Calculated properties

DFT-r2SCAN predicts that Na3Ag3CdCl8 [R-3m] has a splitting of the top two valence bands of 0.00 eV.

r2SCAN+rVV10 predicts that Li4IBr2Cl [Pmn2_1] has a m*_DOS (electrons) of 0.41 m₀, an effective DOS Nc (T = 300 K) of 6.6e+18 cm^-3, a CB1–CB2 separation of 1.23 eV, a hole effective mass mh* of 5.1 m₀, a valence band DOS mass of 9.7 m₀ and a VB effective density of states at 300 K of 7.6e+20 cm^-3.

DFT-r2SCAN gives Mg3Pd12Ag [P4/mmm] a main component Vzz of the EFG tensor at Ag of 0.29 ×10²¹ V/m² and an EFG asymmetry parameter η at the Ag site of 0.00.

DFT-r2SCAN gives Ti3MoSi2 [Fmm2] a lowest ω_opt(Γ) (< 0 if imaginary) of 169.2 1/cm.